Computed values

When Au₂FeMn₃C₂ [Pm, #6] is calculated with LDA (remark: doubtful: it includes the strain energy of another functional's geometry), the energy of mixing from Mn2AuC and Fe2AuC in the R-3m structure is -10.69 meV/atom.